Calculated properties

r²SCAN+rVV10 predicts that hexagonal InCu (space group P63/mmc) has a total magnetization of 0.00 μB per formula unit.
DFT (PBE) gives rhombohedral Cu3K3As2 (space group R-3m) a total magnetization of 0.00 μB per formula unit.